Formula  Space group  Functional  Result
trigonal La3Ga5SiO14  P3, trigonal  HSE06  net magnetic moment 0.0 μB per atom
monoclinic FeB3  P21/m, monoclinic  r2SCAN  formation energy -0.1 eV per atom
CoNi3Si8  Pm-3m  r2SCAN  bulk modulus 177 GPa
triclinic Na2PdSnF8  P-1, triclinic  r2SCAN  mean electron effective mass 5.30 electron masses